Compound; Space group; Case; Functional; Result
CsKNa2Li12Si4O16; I4/m; electrons; HSE06 + spin-orbit coupling; "peak τ-scaled power factor σS²/τ at 300 K 3.0 ×10¹⁰ W/(m K² s); peak τ-scaled power factor σS²/τ at 600 K 8.3 ×10¹⁰ W/(m K² s); peak τ-scaled power factor σS²/τ at 900 K 15 ×10¹⁰ W/(m K² s)"
CoFe(010) slab; Cmme; 5.9-Å-thick slab; LDA; "electronic density of states near the Fermi level (within about 0.2 eV) 1.089 states/eV per atom; spin polarisation of the electronic states near the Fermi level -65.19 %; maximum site-projected spin moment 2.690 μ_B"